{"formula": "CsBi2CuS4", "sg": "C2/m", "xc": "r2SCAN+rVV10", "volume of the conventional unit cell [Å³]": 421.9, "number of atoms in the cell": 16}